First-principles data

At the DFT-PBEsol level, La2NiSb (space group #38) (on the lattice of Sc2NiSb) shows a frequency of the lowest Γ-point optical mode (negative values denote imaginary frequencies) of 40.44 cm^-1.